Crystal  Symmetry  Functional  Remark  Result
Mg-Pt-Al compound Mg₃Pt₃Al  Cmmm, #65  r²SCAN  -  platinum 5d density of states at the Fermi energy per eV per platinum atom 0.20; aluminum 3p density of states at the Fermi energy per eV per aluminum atom 0.51
La-Au-Ga compound La₈AuGa₂  C2/m, #12  r²SCAN  -  gallium electric field gradient (Vzz) -2.31 ×10²¹ V/m²; Ga quadrupolar asymmetry parameter ηQ 0.70; Ga quadrupolar coupling constant CQ (absolute value) 9.56 MHz; highest nuclear quadrupole resonance frequency of gallium 5.15 MHz
Y₁₀O₂₁  P1, #1  r2SCAN+rVV10  -  density ρ 5.23 g/cm3; energy relative to competing phases 39 meV/atom; cohesion energy 6.48 eV atom⁻¹
ruthenium zirconium nitride (RuZr₂N)  Immm, #71  rMS-RPBEl  doubtful: it includes the strain energy of another functional's geometry  enthalpy of formation -0.55 eV atom⁻¹
ZnAg₂GeTe₄  I-4, #82  PET-OMat-S (machine-learned potential)  -  average volume per atom 31.5 A^3/atom
Y6In2ON  Fm-3m  r²SCAN  -  g(EF) 0.46 per eV per atom
inverse perovskite Sr₃GeO  Pnma, #62  r2SCAN+rVV10 shifted to the HSE06 gap  -  static refractive index n(0) 3.36; electronic part of the relative permittivity (εel) 11.3; RI at 589 nm 3.52; zero-frequency electronic birefringence Δn(0) 0.018; double refraction for 589 nm light 0.068; direct optical absorption onset E_onset at 1 μm⁻¹ 0.78 eV
LaY5Mg6  Cmmm  r²SCAN  -  product of resistivity and electron mean free path along the least favourable axis 24.1 ×10⁻¹⁶ Ω m²; current spin polarization 1 %
ZnInBi  F-43m  r2SCAN+rVV10  -  shortest Zn–Bi bond length 2.94 Å; shortest Zn–In bond length 2.94 Å
nickel boride (Ni₂B)  P-62m, #189  MACE-MPA-0 (machine-learned potential)  -  G_Hill 73.41 GPa; VRH Young's modulus 199.3 GPa; C11 309.6 GPa; C12 203.0 GPa; C13 211.3 GPa; C33 246.2 GPa
Ti2V3Fe  R-3m  SevenNet-0 (machine-learned potential)  -  K0 165 GPa
ZnBa₂Se₂F₂  P-4m2, #115  r²SCAN  -  average volume per atom 23.4 A^3/atom
CaGaNpCl6  P-31c  HSE06  -  calculated smallest direct band-gap energy Eg,dir 3.85 eV
bismuth gold tin telluride (BiAuSnTe₃)  P2₁/m, #11  r2SCAN+rVV10  -  enthalpy of formation -0.14 eV atom⁻¹
B₂AsP  P-4m2, #115  PET-OMAD-S (machine-learned potential)  -  G_Hill 119.0 GPa; VRH Young's modulus 280.3 GPa; highest phonon frequency at q = 0 for the cell used in the calculation 755.0 cm^-1; E_mix (ref. BP and BAs, both F-43m) 15.97 meV/atom; νH 0.177; longitudinal sound velocity vl (polycrystalline) 8.485 km s⁻¹
C₁₂H₂F₈N₂  P2₁/c, #14  r2SCAN+rVV10  -  splitting of the top two valence bands 0.00 eV